Li2FeSiO4 (space group Pmn21) by r2SCAN+U => net magnetization 0.00 μB/atom
scheelite-type SrCrO₄ by r2SCAN meta-GGA => net magnetization 0.00 μB/atom
Tm₂S₃ (space group #12) by r2SCAN meta-GGA (remark: 4f moments left out) => net magnetization 0.00 μB/atom
BaRu₄Sn₆ (space group #121) by r2SCAN+rVV10 => net magnetization 0.00 μB/atom
Cu₄Mn₁₃Al₁₁Te₃₂ (space group #81) by r2SCAN+rVV10 (remark: the magnetic order is undecided) => net magnetization 0.07 μB/atom
Li₄PuO₅ (space group #87) by r2SCAN meta-GGA => net magnetization 0.00 μB/atom
Mg₁₃InTe₇Se₇ (space group #146) by HSEsol => net magnetization 0.00 μB/atom
Ni₂Ga₂O₅ (space group #8) by r2SCAN+U => net magnetization 0.00 μB/atom